Computed values

r2SCAN gives B₂NAs (space group P4̄m2, #115) (uniaxially strained by +3% along [110]) a mean transverse strain ε_trans of -0.516 %. PBEsol predicts that rutile-type RuO₂ (uniaxially strained by +1.5% along [110]) has a mean transverse strain ε_trans of -0.249 %.